DFT results

Task: estimate the a search for surface states (r²SCAN) result for orthorhombic AgZnInTe3 (#20) (remark: may differ on a face or cut of like energy).
Answer: surface band gap (semilocal DFT) 0.79 eV